| Compound | Symmetry | Theory | d ln μ/d ln V of the magnetic moment μ | Bulk modulus [GPa] |
|---|---|---|---|---|
| KEuP4O12 | P21/c | r2SCAN meta-GGA | 0.09 | 55.0 |